DFT results

compound; symmetry; functional; result
Te4As3PSe2; Cm; PET-OMAD-S+D3(BJ) (machine-learned potential); "unit cell volume 471.2 Å³; number of atoms in the cell 20; volume per atom 23.56 Å³"
CsY2ThAs2Te2; R-3m; DFT (r2SCAN); "unit-cell volume (hexagonal axes) 765.8 Å³; number of formula units Z 3; volume per atom 31.91 Å³"